First-principles data

When monoclinic ordered Sn0.5Si0.5O2 (No. 14) is calculated with PET-OMAD-S+D3(BJ) (machine-learned potential), the volume of the conventional unit cell is 116.2 Å³ and the number of atoms in the cell is 12. We ran r2SCAN on orthorhombic Li2 O6 Pd1 Te1 (No. 34) and found that its volume of the conventional unit cell is 206.6 Å³, its number of formula units Z is 2 and its volume per atom is 10.33 Å³. We ran rev-vdW-DF2 on tetragonal As1 Cl1 O1 (No. 129) and found that its volume of the conventional unit cell (Z = 2) is 94.91 Å³. We ran PBEsol on Ag2HgSbTe4 (I-42m) and found that its volume of the conventional unit cell (16 atoms) is 536.6 Å³. When hexagonal Cd5 Mg1 (No. 189) is calculated with r2SCAN, the volume of the conventional unit cell is 128.3 Å³, the number of atoms in the cell is 6 and the volume per atom is 21.38 Å³. When PbSnO3 (R3c) is calculated with SevenNet-0 (machine-learned potential), the volume of the conventional unit cell (hexagonal axes, 30 atoms) is 423.8 Å³. When tetragonal O5 Si1 Sr3 (No. 130) is calculated with r2SCAN, the volume of the conventional unit cell (36 atoms) is 522.7 Å³ and the volume per atom is 14.52 Å³. When monoclinic N6 Ta5 W3 (No. 12) is calculated with BEEF-vdW, the volume of the conventional unit cell (28 atoms) is 325.9 Å³ and the volume per atom is 11.64 Å³.